First-principles data

| formula | space group | theory | net magnetic moment [μB/formula unit] |
|---|---|---|---|
| Heusler Mn2VAl | Fm-3m | r2SCAN+D4 | 4.2 |